DFT-PBEsol predicts that ScAu3Al2 (No. 123) has a lowest zone-centre optic mode frequency (negative when imaginary) of 32.27 cm-1.

r2SCAN with spin–orbit coupling predicts that Ac2BrF5 (No. 71) has a spin-splitting energy ΔE (VB) of 0.00 meV, a valence-band spin-splitting coefficient α of 0.00 eV Å, a SOC-induced conduction-band spin splitting of 0.00 meV and a conduction band spin splitting parameter α_c of 0.00 eV Å.

DFT (r2SCAN) gives La2Rh4InSn3 (No. 115) an electron occupation of the 5s subshell per indium atom of 1.1, an occupied In 5s band centre relative to E_F of -5.94 eV, an electron occupation of the 5p subshell per indium atom of 2.0, an occupied In 5p band centre relative to E_F of -3.01 eV, an electron occupation of the 5s subshell per tin atom of 1.3 and an occupied Sn 5s band centre relative to E_F of -7.96 eV.

r2SCAN shifted to the HSE06 gap gives Sr2CaTeO6 (No. 14) an energy at which direct absorption first reaches 1 per micrometre of 5.90 eV, a computed onset energy in excess of the band gap E_g of 0.51 eV, an energy at which direct absorption first reaches 10 per micrometre of 6.25 eV, a linear absorption coefficient (direct transitions, 589 nm) of 0.00 per μm and a theoretical maximum power conversion efficiency of a 0.5 μm thick solar cell from direct absorption of 0.0 %.